Computed values

Formula & Symmetry & Case & Theory & Remark & Result & experiment \\
\hline
largely disordered Al3Pt on amorphous HfO2 with 7 O/nm² between them & - & - & r2SCAN with HSE06 band edges & a learned potential made the glass; doubtful & hole barrier 4.425 eV & - \\
Be2GeSiAs4 & I-4 & at 600 K & r²SCAN & - & lattice thermal conductivity 26 W/(m K); isotopically pure lattice thermal conductivity 26 W/(m K); lattice thermal conductivity in 100 nm grains 10 W/(m K); lattice thermal diffusivity 13 mm²/s; isochoric heat capacity 2.04 MJ/(m³ K); heat capacity weighted anharmonic linewidth percent of frequency 0.83 & - \\
orthorhombic LaYAg$_3$ & Cmcm & - & r²SCAN & - & volume 25 Å³ per atom & - \\
tetragonal MgAu$_6$ & P4/mmm & - & r²SCAN & - & plasma frequency 6.34 eV; rms Fermi velocity 10.4 ×10⁵ m/s; resistivity times mean free path 13.5 ×10⁻¹⁶ Ω m²; lowest plasma frequency 6.15 eV; highest plasma frequency 6.71 eV; resistivity times mean free path along best axis 12.2 ×10⁻¹⁶ Ω m² & - \\
amorphous SiLaTiO$_x$ (Si:La:Ti = 54:40:6) & - & - & r2SCAN+rVV10 & a learned potential made the glass & harmonic heat capacity (500 K) 0.576 J/(g K); harmonic heat capacity (600 K) 0.603 J/(g K) & - \\
CuCd2InSe4 & Cm & - & r2SCAN+rVV10 & - & energy of formation -0.6 eV per atom & - \\
Pb2TiO6 & P42/mnm & - & r2SCAN+rVV10 & - & net moment 0.0 μB per atom & - \\
orthorhombic cobalt diselenide & - & - & r²SCAN & - & log moment slope with log volume 1.20; hydrostatic bulk modulus 99.0 GPa & - \\
L12 Ni$_3$Fe & - & - & mTASK & - & density of states within about 0.4 eV of the Fermi level 0.494 states/eV per atom; spin polarisation near the Fermi level -54.62 %; largest spin moment on one atom 3.354 μB & ordered moment 2.97 μB (Cu3Au type, for Fe, ordered, neutron diffraction) \\
Ag4HgGe2S7 & Cc & F on S's site, site 4a at 0.39 0.19 0.61 & HSE & further charges may be stable & transition level above valence band (+1/-1) 1.58 eV; transition level below conduction band (+1/-1) 0.04 eV & - \\
TaNb6W3 & P21/m & - & r²SCAN & - & electrons per atom (filled shells, Ta 5d) 3.9; band centre from the Fermi level (filled shells, Ta 5d) -1.71 eV; electrons per atom (filled shells, Nb 4d) 4.3; band centre from the Fermi level (filled shells, Nb 4d) -1.90 eV; electrons per atom (filled shells, W 5d) 4.9; band centre from the Fermi level (filled shells, W 5d) -1.95 eV & - \\
rhombohedral Sr$_4$Se$_3$S & R$\bar{3}$m & nitrogen-for-selenium substitution (NSe), 6c (0, 0, 0.25) & HSE & - & transition level above valence band (+1/0) 0.67 eV; transition level below conduction band (+1/0) 2.43 eV; transition level above valence band (0/-1) 1.48 eV; transition level below conduction band (0/-1) 1.61 eV & - \\
SrAu3Zn2 & P6/mmm & - & SevenNet-0 (machine-learned potential) & - & volume 21 Å³ per atom & - \\
rhombohedral NiPtO$_2$ & R$\bar{3}$m & - & r2SCAN+U & - & interband ε2 (0.5 eV) 23; interband ε2 (0.75 eV) 16; interband ε2 (1 eV) 9.1; interband ε2 (1.25 eV) 6.8; interband ε2 (1.5 eV) 5.6; interband ε2 (2 eV) 5.4 & - \\
monoclinic Ba$_2$Ca$_3$Ag$_2$(001) slab & C2/m & film thickness 8.8 Å & mBEEF & - & work function 2.8 eV & - \\
trigonal SrGeTeO$_6$ & P$\bar{3}$1c & - & r²SCAN & - & field gradient Vzz (Sr) -5.90 ×10²¹ V/m²; field gradient's asymmetry (Sr) 0.00; quadrupole coupling size (Sr) 43.5 MHz; highest NQR line (Sr) 7.26 MHz; field gradient Vzz (Ge) 1.16 ×10²¹ V/m²; field gradient's asymmetry (Ge) 0.00 & - \\